Computed values

hybrid DFT (HSE06) predicts that Sn$_2$Ru$_2$LaCa [P4mm, tetragonal] has an electronic DOS in a window of about ±0.4 eV centered on the Fermi energy of 0.422 states/eV per atom.
hybrid DFT (HSE06) gives F-site S (S$_{\mathrm{F}}$) in β-YF$_3$ (crystallographic site 4c, frac. coords. [0.48, 0.25, 0.91]) (remark: further charges may be stable) a zero-phonon transition energy for hole capture by the q = -1 defect of 5.23 eV, a lattice reorganization energy λ (h⁺ capture, initial q = -1) of 1.38 eV, an average phonon energy ⟨ħω⟩ for hole trapping at a defect of charge -1 of 47 meV, a Huang–Rhys factor S (lower bound, hole capture, q = -1) of 29.0, a classical barrier ΔE$_b$ for non-radiative hole capture in the -1 charge state of 2.71 eV and a peak photon energy emitted if hole capture by the -1 charge state is radiative of 3.86 eV.